Calculated properties

1. Nb5Ni4P4 (I4/m, #87): r²SCAN phonon energy at 50% accumulation of the 77 K electrical resistivity 20 meV
2. ZrTe4 (P4/mcc, #124): r²SCAN phonon energy at 50% accumulation of the 77 K electrical resistivity 8.7 meV